DFT results

Formula & Space group & Method & Result \\
\hline
CsMo$_{2}$Se$_{6}$ & #227 & SevenNet-0 (machine-learned potential) & unit cell volume 2259 Å³; number of atoms in the cell 72 \\
cubic YOH & #216 & DFT-LDA & unit cell volume 140.2 Å³; number of formula units Z 4 \\
HfZrO4 & Pc & PET-OMat-S (machine-learned potential) & unit cell volume (12 atoms) 137.0 Å³ \\
211 MAX phase Cr$_{2}$AlC & - & r2SCAN meta-GGA & unit cell volume 90.16 Å³; number of formula units Z 2 \\
NaLiBaCa$_{5}$N$_{2}$ & #38 & PET-OMAD-S (machine-learned potential) & unit cell volume (20 atoms) 603.6 Å³ \\
YGaP2 & P-4m2 & r2SCAN meta-GGA & unit cell volume 102.7 Å³; number of formula units Z 1; volume per atom 25.69 Å³ \\
NaFeO2 & Pna21 & DFT-LDA & unit cell volume (16 atoms) 201.4 Å³ \\
TaNb2Sn & P42/mmc & r2SCAN meta-GGA & unit cell volume 148.9 Å³; number of formula units Z 2 \\